Crystal, Space group, Method, Result
Ag-In-Bi compound Ag9InBi2, "P-6m2, hexagonal", DFT (PBE), conventional cell volume 253.5 Å³; number of atoms in the cell 12
Hf-Zr-Fe-Al compound HfZr3Fe6Al2, "P3m1, trigonal", r2SCAN meta-GGA, unit cell volume 182.0 Å³; number of formula units Z 1
B2CoLa2NiRh4, "I4/mmm, tetragonal", SevenNet-l3i5 (machine-learned potential), unit cell volume (20 atoms) 302.1 Å³; volume per atom 15.10 Å³
lutetium nitride LuN2, "Fm-3m, cubic", DFT (PBE), cell volume V 156.7 Å³; number of formula units Z 4